DFT results

Task: estimate the r²SCAN result for Mg2CdSe2S (Cmc2_1, No. 36).
Answer: unit cell volume 620.0 Å³ and number of atoms in the cell 24

Q: What does PBE give for W3TaGe2Si6 (C2/m, No. 12)?
A: The unit cell volume is 344.9 Å³ and the number of formula units Z is 2.

Task: estimate the r²SCAN result for Sr2BiAlO6 (Fm-3m, No. 225).
Answer: unit cell volume 501.2 Å³, number of formula units Z 4 and volume per atom 12.53 Å³

Q: What does LDA give for Nb5Ge (Cmmm, No. 65)?
A: The unit cell volume (Z = 2) is 199.7 Å³.

Task: estimate the PET-OMat-S+D3(BJ) (machine-learned potential) result for In3GaTeSe3 (R3m).
Answer: unit cell volume (hexagonal axes, 24 atoms) 706.1 Å³ and volume per atom 29.42 Å³

Q: What does HSE06+D3 give for Ga2Te5 (I4/m)?
A: The unit cell volume is 404.3 Å³ and the number of atoms in the cell is 14.

Task: estimate the PBEsol result for BaV2O5(SeO3) (Pnma, No. 62).
Answer: unit cell volume 668.6 Å³ and number of formula units Z 4

Q: What does PBE give for MnFePtNi (Pmmm)?
A: The unit cell volume is 52.42 Å³ and the number of formula units Z is 1.